{"compound": "Y4CuSe3", "space_group": "I4/mmm", "method": "DFT-r2SCAN", "optical reflectivity R at 450 nm [%]": 28, "optical reflectivity R at 550 nm [%]": 33, "optical reflectivity R at 633 nm [%]": 39, "optical reflectivity R at 650 nm [%]": 40}
{"compound": "rhombohedral ordered Mg0.8Zn0.2Se", "space_group": "R3m", "system": "interstitial H atom (H(i)), at the defect's most favorable μ limit", "method": "r2SCAN+rVV10 with HSE06 band edges", "defect formation energy with EF halfway between the VBM and CBM [eV]": 2.12}